At the DFT (r2SCAN) level, Ca2Ni4CuGe3 [P-4m2] shows a K0 of 109 GPa.
At the r2SCAN+U level, K2NiZr2F12·6H2O [P21/c] shows a K0 of 29 GPa.
According to DFT (r2SCAN), W₈Mo [No. 139] has a K0 of 315 GPa.
According to DFT (r2SCAN), K₂MgGa₃F₁₂ [No. 224] has a K0 of 91 GPa.